DFT (r2SCAN) predicts that SrMgYWO6 (space group Cm, #8) has a theoretical energy band gap of 0.00 eV.
r²SCAN+rVV10 gives amorphous Zn58Ga24Mg18 oxide (remark: a learned potential made the glass; this method failed its lab check; its conductivities tend to be low) a thermal conductivity at 100 K from Allen-Feldman theory of 0.465 W/(m K), a thermal conductivity at 150 K from Allen-Feldman theory of 0.607 W/(m K), a thermal conductivity at 200 K from Allen-Feldman theory of 0.701 W/(m K), a thermal conductivity at 250 K from Allen-Feldman theory of 0.765 W/(m K), a thermal conductivity at 400 K from Allen-Feldman theory of 0.864 W/(m K) and a thermal conductivity at 500 K from Allen-Feldman theory of 0.893 W/(m K).
hybrid DFT (HSE06) gives Ba2SrGa2 (space group P-3m1, #164) a minimum optical phonon frequency ω_min at the Γ point (imaginary modes negative) of 59.80 cm^-1.
hybrid DFT (HSE06) gives PtZn4Ag4 (space group Cm) a formation energy from the elements of -0.16 eV per atom.
RPA@r²SCAN gives BaSrAgBi (space group F-43m, #216) a formation energy from the elements of -0.73 eV per atom.
PBEsol+DMFT predicts that Zr4FeRu3Co16 (space group P-43m) has a largest paramagnetic-state d-shell local moment at long times of 2.691 Bohr magnetons and a largest instantaneous d-electron local moment of 2.868 Bohr magnetons.
hybrid DFT (HSE06) predicts that NaGaHfTe4 (space group Cm, #8) has a theoretical energy band gap of 0.32 eV.
DFT (r2SCAN) predicts that ordered SnAs0.8P0.2 (space group I4/mmm, #139) has a modulus of elasticity in shear of 43.8 GPa, a Young's modulus (Y) of 110 GPa, a Poisson's coefficient ν of 0.25, a theoretical density of 6.59 g/cm³, a bulk modulus B of 73.5 GPa and a universal elastic anisotropy index of 0.55.
DFT (r2SCAN) predicts that MnPt2Cu (space group P4/mmm) has a mean Bader charge on manganese atoms of 1.05 e, a mean Bader charge on platinum atoms of -0.67 e and a mean Bader charge on copper atoms of 0.30 e.
DFT (r2SCAN) predicts that YRh4ZnGa2 (space group P4/mmm) has an average interband dielectric loss factor ε″ over the 800–2500 nm band of 23.
r²SCAN+rVV10 predicts that Cs4HgCdSn2 (space group Pmma, #51) has a magnetic moment per atom of 0.00 Bohr magnetons per atom.
r²SCAN+rVV10 gives the (010) surface of olivine-type Ca2SnS4 (half a layer of Ca termination above S) a surface energy γ̄ (mean of top and bottom surfaces) of 0.73 J m⁻², a height of occupied surface states above the valence-band maximum (VBM) of 0.89 eV and an average isotropic surface stress (positive = tensile) of 0.3 N/m.
r²SCAN+rVV10 shifted to the HSE06 gap predicts that AgP10 (space group P-1, #2) has a long-wavelength index of refraction of 3.03, a high-frequency dielectric constant of 9.21, a 589 nm refractive index of 3.52, a birefringence in the long-wavelength limit of 0.447, a 589 nm birefringence of 0.851 and a direct absorption edge (α = 1 μm⁻¹) of 1.89 eV.
DFT (r2SCAN) gives LuOs2Al10 (space group Cmcm, #63) a modulus of elasticity in shear of 79.0 GPa, a Young's modulus (Y) of 198 GPa, a Poisson's coefficient ν of 0.25, a theoretical density of 6.59 g/cm³, a bulk modulus B of 132 GPa and a universal elastic anisotropy index of 0.21.
DFT (r2SCAN) predicts that Hf2SnN MAX phase (space group P63/mmc, #194) has a magnetic moment per atom of 0.00 Bohr magnetons per atom.
r²SCAN+rVV10 gives bismuth telluride (Bi2Te3) (space group R3m, #160) (calculated at 300 K) a median speed of the phonons responsible for heat conduction along the hardest heat-flow direction of 0.89 km/s and a τ_median of heat carriers along the axis of smallest κ of 110 ps.
PET-OMAD-S (machine-learned potential) gives NaInBi (space group P1, #1) (remark: without LO-TO splitting) a highest phonon wavenumber at q = 0 (without LO–TO splitting) of 165 cm^-1.
r²SCAN+rVV10 predicts that Pt2SbS6 (space group C2/m, #12) has an absorption cross section per unit volume of a small sphere in water from 400 to 700 nm of 5.8 μm²/μm³ and an absorption cross section per unit volume of a small sphere in water from 700 to 1350 nm of 1.9 μm²/μm³.
DFT-LDA gives RhSn (space group P63/mmc) a minimum optical phonon frequency ω_min at the Γ point (imaginary modes negative) of 149.6 cm^-1.
r²SCAN+rVV10 gives rhombohedral RbTmO2(0001) on rhombohedral TlErS2(0001) an ideal work of separation of 0.14 J m⁻², a shortest interatomic distance across the interface of 3.51 Å and an interface dipole barrier of -0.96 eV.
DFT (r2SCAN) predicts that MgPt6Bi (space group P4/mmm, #123) has a mean Bader charge on magnesium atoms of 1.66 e, a mean Bader charge on platinum atoms of -0.46 e and a mean Bader charge on bismuth atoms of 1.07 e.
DFT (r2SCAN) predicts that GaAl2N3 (space group Cm, #8) has a frequency ω of the strongest infrared-active mode of 605 cm^-1, an intensity of the strongest infrared line of 1695 km/mol, a total intensity of the IR-active modes of 6012 km/mol and a frequency of the highest polar LO mode of 871 cm^-1.
DFT (r2SCAN) predicts that Sc6IrAg5 (space group Cmmm) has a mean Bader charge on scandium atoms of 1.56 e, a mean Bader charge on iridium atoms of -2.47 e and a mean Bader charge on silver atoms of -1.38 e.
r²SCAN+rVV10 gives antimonyl chloride (SbOCl) (space group C2/m, #12) an electron effective mass m* of 0.87 m0.